DFT results

CrScCu$_2$O$_4$ (space group P$\bar{3}$m1, No. 164), temperature: 600 K by r²SCAN+U => wavenumber below which modes carry 50% of the heat in a polycrystal with 100 nm grains 133 cm⁻¹, wavenumber below which modes carry 90% of the heat in a polycrystal with 100 nm grains 311 cm⁻¹